- In6Ga6P9Sb2As in Pm: PET-OMat-S (machine-learned potential) unit cell volume (Z = 1) 605.6 Å³, volume per atom 25.23 Å³
- WTa5C6 in C222: HSE06 unit cell volume 327.2 Å³, number of atoms in the cell 24
- AgCs₃O in P6₃/mmc, No. 194: SevenNet-l3i5+D3(BJ) (machine-learned potential) unit cell volume (10 atoms) 379.3 Å³, volume per atom 37.93 Å³
- GeRu₂Si in P2₁, No. 4: MACE-MPA-0 (machine-learned potential) unit cell volume (8 atoms) 111.6 Å³
- Fe₄Ge₆Mn in C2, No. 5: r2SCAN unit cell volume 329.6 Å³, number of formula units Z 2, volume per atom 14.98 Å³
- B4 magnesium oxide: PBEsol unit cell volume 47.45 Å³, number of atoms in the cell 4
- MgGa₂O₄ (magnesium gallate) in R3m, No. 160: SevenNet-0 (machine-learned potential) unit cell volume (hexagonal axes, Z = 6) 448.5 Å³
- GeO₆Sr₂Ti in Fm-3m, No. 225: PBEsol unit cell volume (Z = 4) 456.0 Å³